Simulation summary

When V2Pd4Cu3 in C2/m is calculated with r²SCAN, the plasma energy ħω_p is 2.34 eV, the root mean square (RMS) electron velocity on the Fermi surface is 2.15 ×10⁵ m/s, the bulk resistivity × electron mean free path is 21.4 ×10⁻¹⁶ Ω m², the lowest Drude plasma frequency is 1.71 eV, the max. plasma freq. is 2.73 eV and the product of resistivity and electron mean free path along the most favourable axis is 16.7 ×10⁻¹⁶ Ω m².

We ran r2SCAN+rVV10 on Y8GeSb5 in I-4 and found that its plasma energy ħω_p is 1.63 eV, its root mean square (RMS) electron velocity on the Fermi surface is 2.12 ×10⁵ m/s, its bulk resistivity × electron mean free path is 43.7 ×10⁻¹⁶ Ω m², its lowest Drude plasma frequency is 1.54 eV, its max. plasma freq. is 1.67 eV and its product of resistivity and electron mean free path along the most favourable axis is 42.1 ×10⁻¹⁶ Ω m².

We ran r²SCAN on Y2Pd3ZnSn4 in P-4m2 and found that its plasma energy ħω_p is 4.32 eV, its root mean square (RMS) electron velocity on the Fermi surface is 6.48 ×10⁵ m/s, its bulk resistivity × electron mean free path is 18.0 ×10⁻¹⁶ Ω m², its lowest Drude plasma frequency is 3.39 eV, its max. plasma freq. is 4.72 eV and its product of resistivity and electron mean free path along the most favourable axis is 15.2 ×10⁻¹⁶ Ω m².

We ran r²SCAN on IrPd2In3 in Cmmm and found that its plasma energy ħω_p is 5.02 eV, its root mean square (RMS) electron velocity on the Fermi surface is 6.21 ×10⁵ m/s, its bulk resistivity × electron mean free path is 13.4 ×10⁻¹⁶ Ω m², its lowest Drude plasma frequency is 4.58 eV, its max. plasma freq. is 5.57 eV and its product of resistivity and electron mean free path along the most favourable axis is 11.1 ×10⁻¹⁶ Ω m².

We ran r²SCAN on Ca3Pd4Sn4 in Immm and found that its plasma energy ħω_p is 4.55 eV, its root mean square (RMS) electron velocity on the Fermi surface is 6.32 ×10⁵ m/s, its bulk resistivity × electron mean free path is 15.6 ×10⁻¹⁶ Ω m², its lowest Drude plasma frequency is 3.01 eV, its max. plasma freq. is 5.47 eV and its product of resistivity and electron mean free path along the most favourable axis is 11.8 ×10⁻¹⁶ Ω m².

We ran r²SCAN on Ba3Al2Ge4 in C2/m and found that its plasma energy ħω_p is 0.58 eV, its root mean square (RMS) electron velocity on the Fermi surface is 3.75 ×10⁵ m/s, its bulk resistivity × electron mean free path is 581 ×10⁻¹⁶ Ω m², its lowest Drude plasma frequency is 0.53 eV, its max. plasma freq. is 0.64 eV and its product of resistivity and electron mean free path along the most favourable axis is 477 ×10⁻¹⁶ Ω m².

We ran r²SCAN on Mg5ZrPd6 in Immm and found that its plasma energy ħω_p is 4.69 eV, its root mean square (RMS) electron velocity on the Fermi surface is 5.63 ×10⁵ m/s, its bulk resistivity × electron mean free path is 13.7 ×10⁻¹⁶ Ω m², its lowest Drude plasma frequency is 4.27 eV, its max. plasma freq. is 5.29 eV and its product of resistivity and electron mean free path along the most favourable axis is 11.4 ×10⁻¹⁶ Ω m².

We ran r2SCAN+rVV10 on YGaI in P-3m1 and found that its plasma energy ħω_p is 1.26 eV, its root mean square (RMS) electron velocity on the Fermi surface is 2.82 ×10⁵ m/s, its bulk resistivity × electron mean free path is 91.9 ×10⁻¹⁶ Ω m², its lowest Drude plasma frequency is 0.71 eV, its max. plasma freq. is 1.46 eV and its product of resistivity and electron mean free path along the most favourable axis is 70.6 ×10⁻¹⁶ Ω m².

We ran r²SCAN on CrNi5Al6 in Cmmm and found that its plasma energy ħω_p is 3.59 eV, its root mean square (RMS) electron velocity on the Fermi surface is 4.12 ×10⁵ m/s, its bulk resistivity × electron mean free path is 16.9 ×10⁻¹⁶ Ω m², its lowest Drude plasma frequency is 2.61 eV, its max. plasma freq. is 4.67 eV and its product of resistivity and electron mean free path along the most favourable axis is 10.6 ×10⁻¹⁶ Ω m².

We ran r²SCAN on BaAu6Al in P4/mmm and found that its plasma energy ħω_p is 5.27 eV, its root mean square (RMS) electron velocity on the Fermi surface is 7.91 ×10⁵ m/s, its bulk resistivity × electron mean free path is 15.0 ×10⁻¹⁶ Ω m², its lowest Drude plasma frequency is 5.22 eV, its max. plasma freq. is 5.35 eV and its product of resistivity and electron mean free path along the most favourable axis is 14.2 ×10⁻¹⁶ Ω m².

We ran r2SCAN+rVV10 on Hg5TeS4 in P3m1 and found that its plasma energy ħω_p is 0.57 eV, its root mean square (RMS) electron velocity on the Fermi surface is 2.61 ×10⁵ m/s, its bulk resistivity × electron mean free path is 469 ×10⁻¹⁶ Ω m², its lowest Drude plasma frequency is 0.23 eV, its max. plasma freq. is 0.68 eV and its product of resistivity and electron mean free path along the most favourable axis is 330 ×10⁻¹⁶ Ω m².

When Hf2CuSi4 in Cmcm is calculated with r²SCAN, the plasma energy ħω_p is 3.53 eV, the root mean square (RMS) electron velocity on the Fermi surface is 5.52 ×10⁵ m/s, the bulk resistivity × electron mean free path is 23.3 ×10⁻¹⁶ Ω m², the lowest Drude plasma frequency is 2.16 eV, the max. plasma freq. is 4.25 eV and the product of resistivity and electron mean free path along the most favourable axis is 16.6 ×10⁻¹⁶ Ω m².